Crystal, Space group, Case, Theory, Remark, Result
CuInZrSe₃, Cmcm, -, r2SCAN, -, modulus of the indium nuclear quadrupole coupling e²Qq/h 23.8 MHz; maximum indium nuclear quadrupole resonance (NQR) frequency 3.67 MHz; Zr-site Vzz 2.37 ×10²¹ V/m²; Zr quadrupolar asymmetry parameter ηQ 0.99; modulus of the zirconium nuclear quadrupole coupling e²Qq/h 10.1 MHz; maximum zirconium nuclear quadrupole resonance (NQR) frequency 2.68 MHz
LaYAsS, R3m, -, r²SCAN+rVV10, -, mean Bader charge on lanthanum atoms 1.59 e; mean Bader charge on yttrium atoms 1.81 e; mean Bader charge on arsenic atoms -1.84 e; mean Bader charge on sulfur atoms -1.56 e
Fe₃Co₂, P4/mmm, -, r2SCAN, -, elastic constant C11 298 GPa; elastic constant C12 154 GPa; elastic constant C13 142 GPa; elastic constant C33 292 GPa; elastic constant C44 134 GPa; elastic constant C66 139 GPa
Pt₃S₃Se₂Te, P3m1, -, LDA, doubtful: it includes the strain energy of another functional's geometry, formation energy from the elements -0.02 eV atom⁻¹
SrSb, P6₃/mmc, -, r²SCAN+rVV10, -, shear modulus 21.2 GPa; Young's modulus 53.6 GPa; Poisson's ratio (μ) 0.26; density 4.73 g cm⁻³; incompressibility K 37.5 GPa; universal anisotropy factor AU 0.40
Cs₂GdTbTe₄, P3̄m1, -, HSE06, 4f levels left out, computed smallest valence-to-conduction band separation at the same k-point 1.94 eV
Sc6BiAs3P2, C2/m, -, r2SCAN, -, imaginary part of the interband dielectric function at 3 eV 13; imaginary part of the interband dielectric function at 5 eV 8.1
Ga₇Se₁₀, R32, -, r²SCAN + SOC, -, spin splitting ΔEVB 19 meV; conduction-electron spin splitting 0.00 meV; conduction-band spin-splitting constant α 0.10 eV Å
Ni₃Au₃Pd₂, C222, -, vdW-DF-cx, -, density of states N(E) averaged over approximately EF ± 0.4 eV 1.343 states/eV per atom; spin polarization near the Fermi level -53.45 %; maximum local spin moment 0.689 Bohr magnetons
CuGaSiSe4, I-4, holes, r²SCAN + SOC, -, Seebeck coefficient S at T = 900 K and doping concentration 1e+18 cm⁻³ 818 μV/K; Seebeck coefficient S at T = 900 K and doping concentration 1e+19 cm⁻³ 620 μV/K; Seebeck coefficient S at T = 900 K and doping concentration 1e+20 cm⁻³ 422 μV/K; Seebeck coefficient S at T = 900 K and doping concentration 1e+21 cm⁻³ 225 μV/K
ScZrGa₃, Cmcm, -, r2SCAN, -, mean interband ε″ (800–2500 nm) 24
BaSrZrTaO₆, P4₂/mmc, -, HSE06, -, computed Eg 0.00 eV